1. Ru4IrCu3Al6 in Amm2: PET-MAD-S 1.6 (machine-learned potential) unit cell volume 367.4 Å³, number of formula units Z 2
2. lithium platinum phosphide Li₅Pt₂P₂ in #166: r2SCAN unit cell volume (hexagonal axes, Z = 3) 372.6 Å³, volume per atom 13.80 Å³
3. ScAsS in Cmce: r2SCAN unit cell volume (24 atoms) 437.5 Å³
4. Mg-Cu compound Mg₃Cu₅ in #38: EAM (force field) unit cell volume (Z = 2) 253.3 Å³
5. 3C-SiC in F-43m: PBE+D3(BJ) unit cell volume (8 atoms) 81.86 Å³, volume per atom 10.23 Å³
6. lithium nickel manganese oxide Li₅Ni₃Mn₂O₁₀ in #2: r2SCAN+U unit cell volume 169.6 Å³, number of atoms in the cell 20
7. La-Mn-Au compound LaMnAu₂ in #123: PBEsol unit cell volume 80.22 Å³, number of atoms in the cell 4
8. Ca3Mg2Cu2P4 in P-3m1: r2SCAN unit cell volume (11 atoms) 216.6 Å³